According to r²SCAN, LaZnGe2 (P21/m) has a net spin moment of 0.0 μB/atom.

At the PBEsol level, MgV2P2O10 (C2/m) (+2% uniaxial strain along [010], other dimensions held) shows a net spin moment of 0.1 μB/atom.

At the r²SCAN level, Ni12In3Sn (P4/mmm) shows a net spin moment of 0.2 μB/atom.

At the r²SCAN level, GdScGe2O7 (C2) shows a net spin moment of 0.6 μB/atom.

At the HSE06 level, CsPrS2 (R-3m) (pressure: 1 GPa) shows a net spin moment of 0.5 μB/atom.

According to r²SCAN, MgCr2B6 (Immm) has a net spin moment of 0.0 μB/atom.

At the r²SCAN+rVV10 level, K4Hf2(O2)F10 (C2/m) shows a net spin moment of 0.0 μB/atom.

According to r²SCAN, Y4HfIn5 (P4/mmm) has a net spin moment of 0.0 μB/atom.

According to r²SCAN+U+rVV10, Cs3TlFe2Cl8 (C2) has a net spin moment of 0.0 μB/atom.

At the r²SCAN level, Eu3(BO3)2 (C2/c) shows a net spin moment of 1.9 μB/atom.

At the r²SCAN+rVV10 level, LiBi2Te4 (R-3m) shows a net spin moment of 0.0 μB/atom.

According to r²SCAN, BaHf5Sn3 (Immm) has a net spin moment of 0.0 μB/atom.

According to r²SCAN+rVV10, HgB3H2 (Fmmm) has a net spin moment of 0.0 μB/atom.

At the HSE06 level, CoPtGa2O6 (Ibca) shows a net spin moment of 0.0 μB/atom.

At the PBEsol level, MnIr2Sn (Fm-3m) shows a net spin moment of 1.2 μB/atom.

According to SCAN+rVV10, Co4Ni3Ir (P2/m) has a net spin moment of 1.2 μB/atom.

At the r²SCAN+rVV10 level, RbUS4 (C2/c) shows a net spin moment of 0.0 μB/atom.

At the r²SCANh level, Li3Mo4O5N3 (P63mc) shows a net spin moment of 0.0 μB/atom.

According to r²SCAN+rVV10, Ba3U2SnS9 (P-3m1) has a net spin moment of 0.0 μB/atom.

According to HSE06, MnAu5Sb (P4/mmm) has a net spin moment of 0.7 μB/atom.

According to vdW-DF2, chalcocyanite (CuSO4) (remark: in its own antiferromagnetic order) has a net spin moment of 0.0 μB/atom.

According to r²SCAN, Na2HgO2 (I4/mmm) has a net spin moment of 0.0 μB/atom.

According to r²SCAN+U+rVV10, Zn2MnSnO6 (R3) has a net spin moment of 0.3 μB/atom.

At the HSE06 level, PrOF (P4/nmm) shows a net spin moment of 0.7 μB/atom.

According to r²SCAN+rVV10, Rb2BaSnTe4 (P21212) has a net spin moment of 0.0 μB/atom.

At the rSCAN level, TiVO4 (Pmc21) shows a net spin moment of 0.2 μB/atom.

At the r²SCAN level, TiTaC (Imma) shows a net spin moment of 0.0 μB/atom.

According to r²SCAN, Ti2FeCoRh2Al2 (P-4m2) has a net spin moment of 0.0 μB/atom.

According to r²SCAN+U, Ag4CuPd3O8 (C2/m) has a net spin moment of 0.1 μB/atom.

At the r²SCAN level, MgFe2NiC (P4/mmm) shows a net spin moment of 0.0 μB/atom.

According to r²SCAN+rVV10, NiTa4S8 (P-3m1) has a net spin moment of 0.0 μB/atom.

At the HSE06 level, Fe2Rh6B(111) surface (Fm-3m) (8.9 Å slab) shows a net spin moment of 1.2 μB/atom.